DFT results

GaAu3Ca (space group Pa-3), (111) surface plane, terminated by 3 Au over 3 Ca / r2SCAN / half the trace of the surface stress tensor (tensile positive) 0.5 N/m
orthorhombic MnCu2GeS4, (010) surface plane, terminated by 2 S over 2 Cu / r2SCAN / half the trace of the surface stress tensor (tensile positive) 0.1 N/m
GaCo4 (space group I4/m), (110) surface plane, terminated by half a layer of Ga over Co / r2SCAN / half the trace of the surface stress tensor (tensile positive) 2.4 N/m
Eu2CuS2O14Te2 (space group P-1), (001) surface plane, terminated by Eu over O / r2SCAN / half the trace of the surface stress tensor (tensile positive) 0.5 N/m
Ge2SiS4 (space group P21/c), (100) surface plane, terminated by Ge over S / r2SCAN+rVV10 / half the trace of the surface stress tensor (tensile positive) 0.0 N/m
Rh3ScB (space group Pm-3m), (111) surface plane, terminated by half a layer of B over ScRh3 / r2SCAN / half the trace of the surface stress tensor (tensile positive) 1.6 N/m
InAg2Mg2 (space group C2/c), (010) surface plane, terminated by Mg2Ag2 over In / r2SCAN / half the trace of the surface stress tensor (tensile positive) 0.8 N/m
Ga3Co (space group P42/mnm), (111) surface plane, terminated by half a layer of Ga over Ga / r2SCAN / half the trace of the surface stress tensor (tensile positive) 2.0 N/m
Ca2SeS (space group R-3m), (10-14) surface plane, terminated by Ca2SeS over Ca2SeS / r2SCAN / half the trace of the surface stress tensor (tensile positive) 1.1 N/m
MgCd3Se4 (space group P-43m), (100) surface, ending in half a plane of Cd over 2 Se / r2SCAN+rVV10 / half the trace of the surface stress tensor (tensile positive) 0.0 N/m
Rh2CoSe4 (space group C2/m), (20-1) surface plane, terminated by Se over Rh, Se and Co / r2SCAN / half the trace of the surface stress tensor (tensile positive) 0.8 N/m
CeMg2Si2-type Pd2BaAs2, (100) surface plane, terminated by half a layer of PdAs2 over BaPd / r2SCAN / half the trace of the surface stress tensor (tensile positive) 0.3 N/m
CuTi2 (space group I4/mmm), (103) surface plane, terminated by CuTi2 over CuTi2 / r2SCAN / half the trace of the surface stress tensor (tensile positive) 1.9 N/m
In7Pd3 (space group Im-3m), (111) surface plane, terminated by In over Pd3In3 / r2SCAN / half the trace of the surface stress tensor (tensile positive) 0.0 N/m
RuRhBaO6 (space group P312), (0001) surface plane, terminated by half a layer of Ba over 3 O / r2SCAN / half the trace of the surface stress tensor (tensile positive) -0.6 N/m
BiAuZr6 (space group Pm-3), (211) surface plane, terminated by 2 Zr over Zr2AuBi / r2SCAN / half the trace of the surface stress tensor (tensile positive) 1.8 N/m